VCr$_3$Se$_3$S$_3$ (P1, triclinic) by MACE-MPA-0 (machine-learned potential) (remark: not the ground state) → bulk modulus 62 GPa
Ba2Zn4SnSi3 (P-4m2) by DFT-r2SCAN → ε$_2$^inter(0.5 eV) 42, ε$_2$^inter(0.75 eV) 29, ε$_2$^inter(1 eV) 14, ε$_2$^inter(1.25 eV) 9.3, ε$_2$^inter(1.5 eV) 9.9, ε$_2$^inter(2 eV) 19
Sc2IrGe (P21/m) by DFT-r2SCAN → second-order elastic constant C$_{11}$ 196 GPa, second-order elastic constant C$_{12}$ 91.5 GPa, second-order elastic constant C$_{13}$ 81.0 GPa, second-order elastic constant C$_{22}$ 205 GPa, second-order elastic constant C$_{23}$ 109 GPa, second-order elastic constant C$_{33}$ 114 GPa
Rb2LiAlBi2 (Ibam) by HSE06 + SOC → hole effective mass along the heaviest direction 8.3 m0, m*$_{DOS}$,h 0.70 m0, hole effective density of states (Nv) at 300 K 1.5e+19 per cm³
tetragonal Rb$_2$KScF$_6$ by r2SCAN + SOC → r2SCAN band gap with spin-orbit coupling 7.55 eV
Tl3Cr2HfSe6 (C2/m) by DFT-r2SCAN → average volume per atom 24.8 Å3/atom
CsAgYCl6 (C2) by DFT-HSE06 → computed lowest direct bandgap 1.73 eV
MgPb3Ga4O10 (P1) by MS-B86bl → computed electronic band gap 3.00 eV
CdI2-type SiS$_2$ (P$\bar{3}$m1, trigonal) by HSE06+BSE → binding energy of the lowest zero-momentum exciton 0.304 eV
Ti$_4$FeAl$_2$O (P$\bar{3}$m1, trigonal) by DFT-r2SCAN → magnetic moment per atom 0.14 Bohr magnetons per atom
Rb$_3$Pr$_3$ZrS$_8$ (R$\bar{3}$m, rhombohedral) by r2SCAN+rVV10 shifted to the HSE06 gap → long-wavelength refractive index 2.21, high-frequency dielectric constant ε$_∞$ 4.87, index of refraction n for 589 nm light 2.35, static electronic birefringence 0.162, refractive-index anisotropy at 589 nm 0.217, photon energy hν at the 1 per micron onset of direct absorption 3.14 eV
Ba2RhGa3 (P63/mmc) by DFT-r2SCAN → Ba 5d contribution to N(E$_F$) in states per eV per Ba atom 0.56, Rh 4d contribution to N(E$_F$) in states per eV per Rh atom 0.55, Ga 4s contribution to N(E$_F$) in states per eV per Ga atom 0.052, Ga 4p contribution to N(E$_F$) in states per eV per Ga atom 0.54
TiMo$_2$Al$_2$ (P4/mbm, tetragonal) by DFT-PBEsol → computed electronic band gap 0.00 eV
KNpO$_4$ (P2$_1$/c, monoclinic) by DFT-HSE06 → computed electronic band gap 3.33 eV
PdIn$_3$Bi$_3$ (I4mm, tetragonal) by vdW-DF2 (remark: doubtful: it includes the strain energy of another functional's geometry) → formation energy per atom 0.18 eV atom⁻¹
ZnFe$_5$O$_8$ (F$\bar{4}$3m, cubic) by r2SCAN+U → largest local moment 4.01 Bohr magnetons, magnetisation μ$_{0M}$ 1.23 T, energy advantage of parallel spin alignment over the best alternative arrangement -65 meV per magnetic atom [experimental value: Zn0.5Fe2.5O4 (alloy, spinel, Fd-3m): saturation moment per atom 0.829 μB]